First-principles data

Formula & Symmetry & Method & Result \\
\hline
Y$_{2}$Ti(AsF$_{6}$)$_{4}$F$_{6}$ & P-1, triclinic & r²SCAN & unit cell volume (Z = 1) 518.7 Å³; volume per atom 14.02 Å³ \\
LaPt & P6$_{3}$/mmc, hexagonal & r²SCAN & volume of the unit cell 106.5 Å³; number of atoms in the cell 4; volume per atom 26.62 Å³ \\